DFT results

- SrB2C2 (I4/mcm), (001) face: DFT-r2SCAN (remark: may be polar) surface energy 1.8 J/m2
- C15H15N3S (P-1): r²SCAN+rVV10 formation energy 0.0 eV/atom
- Ba2Pt3 (R-3m): MACE-MPA-0 (machine-learned potential) formation energy -0.6 eV/atom
- BaBOF3 (P2_1/c): DFT-r2SCAN bulk over shear modulus 1.71, longitudinal sound speed 4.51 km/s, transverse sound speed 2.59 km/s, mean sound speed 2.87 km/s, Debye temperature 364 K, minimum lattice thermal conductivity 0.98 W/(m K)
- hexagonal perovskite Ba5Ta4O15, substitutional potassium on the barium site (K_Ba), site 1a at 0 0 0, in the growth that favours it most: r²SCAN with HSE06 band edges (remark: further charges may be stable) formation energy with Fermi level at valence band top (charge +1) 2.31 eV, formation energy with Fermi level at valence band top (charge 0) 1.40 eV, formation energy with Fermi level at valence band top (charge -1) 2.24 eV
- ordered Hg0.5Cd0.5Te (P-4m2): r²SCAN+rVV10 electron mass (in the ab plane) 0.038 m_e, electron mass (along c) 0.040 m_e
- Nb2Ru3Al (Cmmm): SevenNet-l3i5 (machine-learned potential) (remark: doubtful: it relaxed to a cell whose proportions differ from the given one's by over 8%) lowest optical phonon at the zone centre (negative if imaginary) 62.72 cm⁻¹
- SrPdBr6 (R-3): PET-MAD-S 1.6+D3(BJ) (machine-learned potential) lowest optical phonon at the zone centre (negative if imaginary) 56.18 cm⁻¹
- CdSnGeO5 (C2/c): DFT-r2SCAN volume 13 Å³/atom
- Cs2Se5 (P2_12_12_1): DFT-HSE06 calculated least direct gap 1.72 eV, calculated band gap with spin-orbit coupling 1.68 eV
- Ag3Ni(PO4)2 (C2/m): r²SCAN+U electrons per atom (filled shells, O 2p) 5.1, band centre from the Fermi level (filled shells, O 2p) -3.85 eV
- RhPd2Pt9 (P4/mmm): DFT-r2SCAN elastic constant (C11) 307 GPa, elastic constant (C12) 220 GPa, elastic constant (C13) 214 GPa, elastic constant (C33) 308 GPa, elastic constant (C44) 89.6 GPa, elastic constant (C66) 98.2 GPa